Simulation summary

Compound & Symmetry & Functional & Tuned short-range exact-exchange mixing parameter [%] & Spread of the Wannier function used for tuning [Å²] \\
\hline
AgAsO$_{3}$ & R$\bar{3}$, #148 & an optimally tuned hybrid (PBE-based) & 40.4 & 0.73 \\
AsInS$_{4}$ & I$\bar{4}$, #82 & an optimally tuned hybrid (PBE-based) & 27.0 & 2.03 \\